MACE-MPA-0 (machine-learned potential) run on RbCuMnTe2 (I-4m2) finished: conventional cell volume (Z = 2) = 298.1 Å³, volume per atom = 29.81 Å³
r²SCAN+SOC run on ordered HfPtZn₀.₅Hg₀.₅ (C2/m) finished: unit cell volume = 213.9 Å³, number of atoms in the cell = 12, volume per atom = 17.82 Å³